Calculated properties

Mo2Sb3P2 (No. 25) | r²SCAN+rVV10 | total spin moment per formula unit: 0.00 μB
CsK2OsO4 (No. 119) | r²SCAN+rVV10 (remark: other calculations of this phase find no net moment) | total spin moment per formula unit: 1.00 μB
Ni5Ge (No. 12) | GGA-PBEsol | total spin moment per formula unit: 0.36 μB
PdTi5Si12O36 (No. 5) | r²SCANh | total spin moment per formula unit: 0.00 μB
Mg4MnO5 (No. 71) | HSE06 hybrid DFT | total spin moment per formula unit: 0.00 μB
Fe6Cr2MoMn3 (No. 71) | r2SCAN meta-GGA (remark: doubtful; another spin order may be lower) | total spin moment per formula unit: 17.12 μB
MgSn(BO3)2 (R-3) | r²SCAN+rVV10 | total spin moment per formula unit: 0.00 μB
SrLa2Ni2O7 (I4/mmm) | r2SCAN meta-GGA (remark: another spin order may be lower) | total spin moment per formula unit: 1.99 μB
CoGa2S4 (I-4) | r2SCAN meta-GGA | total spin moment per formula unit: 0.00 μB
Ca4Fe2O7 (No. 64) | r2SCAN meta-GGA | total spin moment per formula unit: 0.00 μB
scheelite-type KTcO4 (No. 88) | HSE06 hybrid DFT | total spin moment per formula unit: 0.00 μB
Mg3MnTe4 (No. 121) | r²SCAN+rVV10 | total spin moment per formula unit: 0.00 μB
ThMg3C (No. 63) | GGA-PBEsol | total spin moment per formula unit: 0.00 μB
Co2TiGe (Fm-3m) | r2SCAN meta-GGA | total spin moment per formula unit: 2.0 μB
RaCuAmS3 (No. 63) | r2SCAN meta-GGA | total spin moment per formula unit: 6.0 μB
nitratine (NaNO3) | r2SCAN meta-GGA | total spin moment per formula unit: 0.00 μB
Li3BaZn2 (P-3m1) | r2SCAN meta-GGA | total spin moment per formula unit: 0.52 μB
CdMn2NAs (Cmcm) | SOGGA | total spin moment per formula unit: 0.00 μB
SrRh2B2 (No. 70) | r2SCAN meta-GGA | total spin moment per formula unit: 0.00 μB
WIr2Co (No. 40) | GGA-PBEsol | total spin moment per formula unit: 0.22 μB
HgBe5I12 (P1) | r2SCAN meta-GGA | total spin moment per formula unit: 0.00 μB
cubic SrSi2 | r2SCAN meta-GGA | total spin moment per formula unit: 0.00 μB
RuIrCo4 (No. 12) | r2SCAN meta-GGA (remark: another spin order may be lower) | total spin moment per formula unit: 9.55 μB
Ti4TaPd3 (Pmmm) | r2SCAN meta-GGA | total spin moment per formula unit: 0.00 μB